DFT results

crystal; symmetry; system; method; remark; result
Cs1 Ho1 S2; R-3m; -; PBEsol+SOC; not the ground state; magnetic moment 0.97 μB per atom
Co1 Fr2 O3; Cmcm; -; r²SCAN with spin–orbit coupling; -; "magnetic anisotropy constant 0.59 MJ/m³; magnetic anisotropy energy 0.52 meV per magnetic atom"
La7 Mo7 O30; R-3; -; PBEsol+DMFT at 600 K, paramagnetic; -; "largest instantaneous local moment along one axis by DMFT 2.86 μB; paramagnet's largest lasting local moment along one axis by DMFT 2.64 μB; gap of the paramagnet by DMFT 1.2 eV"
ilmenite CdSnO3; -; -; DFT (PBEsol); -; volume 13.1 Å³ per atom
Cr1 Ta3; Immm; -; r2SCAN meta-GGA; -; "field gradient Vzz (Cr) -0.71 ×10²¹ V/m²; field gradient's asymmetry (Cr) 0.95; quadrupole coupling size (Cr) 2.56 MHz; highest NQR line (Cr) 1.46 MHz"
Ag1 In1 Mg1 Pd1; F-43m; -; AM05; -; volume 17.2 Å³ per atom
Al2 Ba1 O14 P4; P-1; -; r2SCAN meta-GGA; -; formation energy -2.83 eV per atom
In2 O5 Si1; P-1; neutral missing Si atom (site 1 of 2), supercell size: 32 atoms; LMBJ; -; "net spin moment of the cell 4 μB; largest spin moment on one atom 0.798 μB"
Mg3CuGa12; P4/mmm; -; r2SCAN meta-GGA; -; "nearest neighbours (Cu–Ga) 2.77 Å; nearest neighbours (Ga–Ga) 2.77 Å; nearest neighbours (Mg–Ga) 2.89 Å"
C6H3ClF3NO; P21/c; -; r²SCAN+rVV10 shifted to the HSE06 gap; -; "onset of direct absorption at 1 per μm 4.08 eV; theoretical onset above band gap 0.04 eV; onset of direct absorption at 10 per μm 4.33 eV; direct absorption at 589 nm 0.00 per μm; efficiency of an ideal solar cell 0.5 μm thick by direct absorption 0.0 %"
Eu1 Hg3; P63/mmc; 151Eu nuclear gamma resonance (NGR) spectrum; r2SCAN meta-GGA; -; "isomer shift against EuF3 (Eu) -10.1 mm/s; quadrupole coupling (Eu) 1.79 mm/s; field gradient Vzz (Eu) 1.42 ×10²¹ V/m²; field gradient's asymmetry (Eu) 0.00"
Al1 S4 Sr1 Y1; P21/m; -; r2SCAN meta-GGA; -; "field gradient Vzz (Al) 0.91 ×10²¹ V/m²; field gradient's asymmetry (Al) 0.63; quadrupole coupling size (Al) 3.23 MHz; highest NQR line (Al) 0.909 MHz"